DFT results

Calculations on orthorhombic Cs2La2Ti3O10 in Fmm2, No. 42 with r2SCAN yield a Vzz(Cs) of 11.7 ×10²¹ V/m², an asymmetry parameter of the electric field gradient at Cs of 0.00, a Cs quadrupolar coupling constant CQ (absolute value) of 0.969 MHz, a highest NQR transition frequency for Cs of 0.208 MHz, a Vzz(La) of 2.04 ×10²¹ V/m² and an asymmetry parameter of the electric field gradient at La of 0.26.

Calculations on mobile electrons in orthorhombic Ba2Sn in Pnma, No. 62 with HSE06 + SOC yield a maximum power factor per unit relaxation time (PF/τ) for Seebeck magnitudes ≥ 100 μV/K at 300 K of 2.4 ×10¹⁰ W/(m K² s), a maximum power factor per unit relaxation time (PF/τ) for Seebeck magnitudes ≥ 100 μV/K at 600 K of 6.8 ×10¹⁰ W/(m K² s) and a maximum power factor per unit relaxation time (PF/τ) for Seebeck magnitudes ≥ 100 μV/K at 900 K of 19 ×10¹⁰ W/(m K² s).

With r²SCAN with HSE06 band edges, we obtain for interstitial Al (Al_i) in monoclinic Ca3Al2P4 in C2/c, No. 15 an unpaired electron number in the q = +3 state of 0.00, an unpaired electron number in the q = +2 state of 1, an unpaired electron number in the q = 0 state of 1 and an unpaired electron number in the q = -1 state of 0.00.

With r2SCAN, we obtain for orthorhombic Ir2Ag3PtNi2Al8 in Amm2, No. 38 a volumetric mass density of 9.120 g cm⁻³, a mean nearest-neighbor separation of 2.568 Å, a unit-cell parameter a of 6.037 Å, a b lattice parameter of 6.054 Å, a c lattice constant of 12.32 Å and a mean interatomic distance between platinum and its 12 nearest neighbouring atoms of 2.722 Å.

Calculations on Heusler Fe2VAl with r2SCAN yield a shear modulus of 164 GPa, an E-modulus of 400 GPa, a Poisson's ratio σ of 0.22, a volumetric mass density of 6.96 g cm⁻³, a bulk modulus (K) of 239 GPa and a universal elastic anisotropy index of 0.00.

With r²SCAN+rVV10, we obtain for orthorhombic Mn5CoP5 in Cmc2_1, No. 36 (remark: the magnetic order is undecided) a magnetization M of 0.00 μB per atom.

Calculations on eta-Fe5Si3(0001) (a half layer of Fe termination above Fe3Si3) with r2SCAN yield a sphere-integrated magnetisation of the outermost iron atoms of 2.52 μ_B.

With r2SCAN, we obtain for triclinic Li7Nb8O24 in P1, No. 1 a dNN(Nb–O) of 1.84 Å and a dNN(Li–O) of 1.98 Å.

With rev-vdW-DF2, we obtain for hexagonal MnS2 in P6_3mc, No. 186 ((0001) plane strained biaxially by -2.4%) a relative change in the (0001) interplanar spacing of 3.907 %.

With r²SCAN+U, we obtain for NiUO4 in Imma an electron band mass of 9.50 m₀.

Calculations on cubic HfCu3S4 in P-43m, No. 215 with r2SCAN (remark: doubtful) yield an electron-phonon coupling constant λ of 0.518 and an electronic mean free path at T = 300 K of 1.750 nm.

Calculations on tetragonal BaLa2PtO5(100) in P4/mbm, No. 127 (La termination above 2 O, from the bulk band edges) with r2SCAN yield a conduction band minimum below the vacuum level of 0.50 eV.

Calculations on rock-salt ScS in Fm-3m, No. 225 with r2SCAN yield a transition temperature Tc calculated with μ* set to 0.10 of 10 K and a transition temperature Tc calculated with μ* set to 0.16 of 6.7 K.

Calculations on LaTaN2O in Fmmm (-1.5% uniaxial strain along [100]) with SevenNet-l3i5 (machine-learned potential) yield a volume of 13.2 Å^3/atom.

Calculations on CoInSb in F-43m with r2SCAN yield a N_3d(EF) of Co in states/(eV·Co atom) of 1.04, a N_5s(EF) of In in states/(eV·In atom) of 0.039, a N_5p(EF) of In in states/(eV·In atom) of 0.24, a N_5s(EF) of Sb in states/(eV·Sb atom) of 0.046 and a N_5p(EF) of Sb in states/(eV·Sb atom) of 0.29.

Calculations on tetragonal Rb4SiTe4 in P4_2/nmc, No. 137 with r²SCAN+rVV10 yield an average on-site harmonic force constant for rubidium of 25 N/m, an average on-site harmonic force constant for silicon of 174 N/m and an average on-site harmonic force constant for tellurium of 72 N/m.